First-principles data

Calculations on In31GdAs32 (P-43m) with r2SCAN+rVV10 yield a unit cell volume (64 atoms) of 1812 Å³.
Calculations on NbBiO4 (Cmc2_1) with HSE06 hybrid DFT yield a unit cell volume of 335.3 Å³ and a number of formula units Z of 4.
With r2SCAN meta-GGA, we obtain for Cu2AgBr3 (Cmcm) a cell volume (24 atoms) of 616.7 Å³.
Calculations on ordered Mg0.75Zn0.25Pt (I4/mmm) with r2SCAN+D3(BJ)-ATM yield a cell volume V (16 atoms) of 239.3 Å³.
With r2SCAN+rVV10, we obtain for Fr2TeSe8 (P-1) a conventional cell volume of 384.0 Å³, a number of atoms in the cell of 11 and a volume per atom of 34.91 Å³.
Calculations on NaClF (I4/mmm) with PET-MAD-S 1.6 (machine-learned potential) yield a cell volume of 204.3 Å³ and a number of formula units Z of 4.
With DFT (PBEsol), we obtain for LiMg14Ti (Amm2) a cell volume of 695.8 Å³, a number of formula units Z of 2 and a volume per atom of 21.74 Å³.
Calculations on Heusler Co2TiSi with DFT (PBEsol) yield a conventional cell volume (Z = 4) of 183.5 Å³.
Calculations on KNa2Bi (Fm-3m) with r2SCAN+rVV10 yield a conventional cell volume of 476.5 Å³ and a number of formula units Z of 4.
Calculations on BiNi2F9 (P321) with r2SCAN meta-GGA yield a volume of the conventional unit cell of 153.6 Å³ and a number of formula units Z of 1.
Calculations on NiIrW2 (P4/mmm) with MS-PBEl yield a unit-cell volume (Z = 1) of 55.64 Å³.
With r2SCAN meta-GGA, we obtain for NaTaO2 (P63/mmc) a unit cell volume (8 atoms) of 86.64 Å³.
With N12, we obtain for Ga6K (Pm-3m) a volume of the unit cell of 219.0 Å³ and a number of formula units Z of 1.
With r2SCAN+rVV10, we obtain for TiBa4As4 (P-43n) a unit-cell volume (72 atoms) of 2436 Å³.
Calculations on CdAu2Sr (R-3m) with DFT (PBEsol) yield a unit cell volume (hexagonal axes) of 289.9 Å³ and a number of formula units Z of 3.
With r2SCAN meta-GGA, we obtain for Cu2TlCsCl4 (I222) a conventional cell volume of 490.5 Å³ and a number of atoms in the cell of 16.
With DFT (PBEsol), we obtain for LiNO3 (R-3c) a conventional cell volume (hexagonal axes, 30 atoms) of 283.4 Å³ and a volume per atom of 9.448 Å³.
Calculations on BaCaAl2Bi4 (Imma) with DFT (PBEsol) yield a unit cell volume of 932.5 Å³ and a number of atoms in the cell of 32.
Calculations on MnFeCo2 (Immm) with DFT (PBE) yield a conventional cell volume of 93.01 Å³ and a number of formula units Z of 2.
With DFT (PBEsol), we obtain for tetragonal ZrO2 a unit cell volume of 66.53 Å³ and a number of atoms in the cell of 6.
Calculations on ZnVNbZr2 (I4mm) with DFT (PBEsol) yield a unit-cell volume (10 atoms) of 177.0 Å³.
With HSEsol, we obtain for Ba2SrAg3O6 (C2/m) a unit cell volume (Z = 2) of 372.6 Å³.
With r2SCAN meta-GGA, we obtain for WMg2SrN4 (I-42m) a volume of the unit cell of 222.7 Å³ and a number of atoms in the cell of 16.
Calculations on Sn3Hf3N8 (R-3m) with DFT (PBEsol) yield a volume of the unit cell (hexagonal axes) of 551.5 Å³, a number of atoms in the cell of 42 and a volume per atom of 13.13 Å³.
Calculations on Dy2Ti2O7 (Fd-3m) with r2SCAN meta-GGA yield a unit cell volume of 1027 Å³ and a number of formula units Z of 8.
Calculations on Sb4As2Te3Se (Cm) with r2SCAN+D3(BJ) yield a unit cell volume of 588.6 Å³ and a number of atoms in the cell of 20.
With SevenNet-l3i5 (machine-learned potential), we obtain for In2SSe2 (I4_1md) a conventional cell volume (20 atoms) of 707.2 Å³.
With rigid-ion Morse (force field), we obtain for Ti2CaBaO6 (P4mm) (remark: doubtful: it relaxed to a cell whose proportions differ from the given one's by over 8%) a unit cell volume of 121.1 Å³ and a number of formula units Z of 1.
With r2SCAN+rVV10, we obtain for K4SbTe7 (P-4m2) a cell volume of 446.9 Å³ and a number of formula units Z of 1.
With DFT (PBEsol), we obtain for CaAl2Se2Te2 (Cccm) a volume of the unit cell of 777.4 Å³ and a number of formula units Z of 4.
With HSE03, we obtain for WZrC2 (P-6) a unit-cell volume (Z = 3) of 144.4 Å³.
With DFT (PBEsol), we obtain for W2NbTa (Fm-3m) a volume of the unit cell of 263.7 Å³, a number of formula units Z of 4 and a volume per atom of 16.48 Å³.